Within r2SCAN with HSE06's shift, non-crystalline Zn₁₈.₈In₁₄.₄Ga₁₀.₅O₅₆.₂ (remark: a learned potential made the glass) is found to have a refractive index at 633 nm of 2.069.
Within r2SCAN with HSE06's shift, amorphous In91Si9 oxide (remark: a learned potential made the glass) is found to have a refractive index at 633 nm of 2.093.